Calculated properties

Within r²SCAN+U, CoVO4 (#12) is found to have an energy above the convex hull of 38 meV/atom and a crystal density of 4.54 g/cm³. Li4PtGaO6 (#5) was studied in r²SCAN, where its Pugh's ratio B/G equals 1.73, its speed of longitudinal sound waves equals 5.79 km s⁻¹, its transverse elastic wave velocity vt equals 3.31 km s⁻¹, its average sound velocity equals 3.68 km s⁻¹, its characteristic Debye temperature Θ equals 528 K and its κ_min equals 1.6 W/mK. Nb2Pb (#139) was studied in RPA@r²SCAN, where its E_f equals 0.04 eV per atom. Within r²SCAN, HgCd2AuO4 (#12) is found to have an average volume per atom of 15.9 Å³/atom. HfClI3 (#186) was studied in r²SCAN-L (remark: doubtful: it includes the strain energy of another functional's geometry), where its E_f equals -1.34 eV per atom. A (10-11) slab of FeCoSi (#189) was studied in r²SCAN, where its work function φ equals 4.48 eV. P42/mnm MgSb2O6(100) on P42/mnm ZnSb2O6(100) was studied in r²SCAN+rVV10, where its work per unit area to separate the interface into two free surfaces equals 3.27 J m⁻², its shortest film–substrate distance equals 1.99 angstrom and its dipole-induced potential shift at the interface equals 0.0914 eV. Within r²SCAN, a neutral Cu monovacancy in Cu3V4S8 (#8) (Wyck. 4b, frac. coords. 0.24 0.24 0.0, Cu-rich environment) is found to have a formation enthalpy of 0.24 eV. Within r²SCAN, Ca5NbO6 (#12) is found to have a lowest q = 0 optical phonon frequency ν_opt (minus sign if imaginary) of 115.4 cm⁻¹. Ca6InGaO2 (Fm-3m) was studied in r²SCAN, where its average volume per atom equals 22.3 Å³/atom. Within r²SCAN, KAgO (#139) is found to have a highest phonon frequency ω_max of 547 cm⁻¹, an ωLO,max at Γ of 547 cm⁻¹, a centroid of the phonon DOS of 206 cm⁻¹, a Debye temperature from the mean phonon frequency of 396 K, a largest gap in the phonon spectrum of 131 cm⁻¹ and a phonon zero-point energy EZP of 38.4 meV/atom. TiV2B (#63) was studied in r²SCAN, where its ⟨q_Bader⟩(Ti) equals 1.15 e, its ⟨q_Bader⟩(V) equals 0.32 e and its ⟨q_Bader⟩(B) equals -1.80 e. Ir2Pb3 (#167) was studied in r²SCAN, where its bulk modulus B equals 103 GPa. Within r²SCAN+rVV10 with HSE06 band edges, a S monovacancy in AgInTeS (#9) (at the defect's most favorable μ limit) is found to have a defect formation energy at the valence band maximum (q = +2) of 1.26 eV, a defect formation energy at the valence band maximum (q = 0) of 1.24 eV, a defect formation energy at the valence band maximum (q = -1) of 2.28 eV and a defect formation energy at the valence band maximum (q = -2) of 3.65 eV. Within r²SCAN+U+rVV10, K2AgMnCl5 (Cmc21) is found to have an average volume per atom of 25.0 Å³/atom. Within r²SCAN, CsCo2As2 (#139) is found to have an average atomic basin volume of cesium from Bader analysis of 32.5 Å³, an average atomic basin volume of cobalt from Bader analysis of 12.9 Å³ and an average atomic basin volume of arsenic from Bader analysis of 24.5 Å³. Within the study of doping limits (r²SCAN, against HSE06's band edges), Rb2ZnGeTe4 (#15) is found to have an n-type doping limit below the conduction band minimum of 0.29 eV. LiNbO3-type zinc metastannate (+1.5% uniaxial deformation along [1-100]) was studied in GGA-PBEsol, where its E_strained − E_unstrained equals 1.713 meV/atom and its longitudinal stress in uniaxial tension (+) or compression (−) equals 3.241 GPa. a film of calcium metaantimonate (10-12) on lutetium oxide (100) was studied in r²SCAN+rVV10, where its work per unit area to separate the interface into two free surfaces equals 2.20 J m⁻², its shortest film–substrate distance equals 1.97 angstrom and its dipole-induced potential shift at the interface equals 1.99 eV. Within r²SCAN, beta-nickel(II) sulfide is found to have a net spin moment of 0.00 μB/atom. Within PET-OMat-S (machine-learned potential), ScAgCuAl (#216) is found to have a Voigt–Reuss–Hill shear modulus of 31.81 GPa, an E_Hill of 86.24 GPa, a C11 of 119.5 GPa, a C12 of 89.66 GPa, a C44 of 52.55 GPa and a Hill-averaged Poisson ratio of 0.356. Within r²SCAN, Na2B29 (#44) (remark: metallic, and in good metals electrons carry most of the heat) is found to have a Pugh's ratio B/G of 1.26, a speed of longitudinal sound waves of 12.1 km s⁻¹, a transverse elastic wave velocity vt of 7.52 km s⁻¹, an average sound velocity of 8.29 km s⁻¹, a characteristic Debye temperature Θ of 1232 K and a κ_min of 3.8 W/mK. Within HSE, a (10-10) slab of Er3CuSnS7 (#173) (S-terminated, with S and Er beneath, from the bulk band edges) (remark: 4f levels left out) is found to have an E_vac − E_VBM of 6.20 eV. Ba2AgGa3Al4 (#115) was studied in r²SCAN, where its average atomic basin volume of barium from Bader analysis equals 26.2 Å³, its average atomic basin volume of silver from Bader analysis equals 26.9 Å³, its average atomic basin volume of gallium from Bader analysis equals 28.0 Å³ and its average atomic basin volume of aluminum from Bader analysis equals 16.2 Å³. MgCoSi (#129) was studied in r²SCAN, where its imaginary dielectric function ε2 (interband only) at 3 eV equals 10 and its imaginary dielectric function ε2 (interband only) at 5 eV equals 8.2. Hf2AuAl3 (#166) was studied in r²SCAN, where its Hf-5d N(EF) per eV per Hf atom equals 0.91, its Au-5d N(EF) per eV per Au atom equals 0.11 and its Al-3p N(EF) per eV per Al atom equals 0.14. Within r²SCAN with spin–orbit coupling, C12H21ClO3Sn2 (#2) is found to have a valence-band spin splitting of 0.00 meV, a valence-band linear Rashba/Dresselhaus spin-splitting coefficient of 0.00 eV Å, a spin-splitting energy ΔE (CB) of 0.00 meV and a conduction band spin splitting parameter αc of 0.00 eV Å. Within r²SCAN+rVV10 with HSE06 band edges, Sm at the Hg position in HgCdTeSe (#160) (at the defect's most favorable μ limit) is found to have a defect formation energy at the valence band maximum (q = +1) of 1.39 eV and a defect formation energy at the valence band maximum (q = 0) of 1.79 eV. Within r²SCAN, RbKRuF6 (#149) is found to have a ⟨q_Bader⟩(Rb) of 0.94 e, a ⟨q_Bader⟩(K) of 0.91 e, a ⟨q_Bader⟩(Ru) of 2.20 e and a ⟨q_Bader⟩(F) of -0.68 e. a bilayer with WSi2N4 on top of zirconium triselenide was studied in r²SCAN+rVV10, where its binding energy per unit area equals 18.4 meV Å⁻², its van der Waals gap equals 3.42 angstrom and its interface dipole (ID) equals -0.0844 eV. ordered Pd3In0.75Ga0.25 (#123) was studied in r²SCAN, where its average volume per atom equals 15.7 Å³/atom. Within r²SCAN, ScPd8Ga2 (#12) is found to have a ⟨q_Bader⟩(Sc) of 1.67 e, a ⟨q_Bader⟩(Pd) of -0.38 e and a ⟨q_Bader⟩(Ga) of 0.68 e.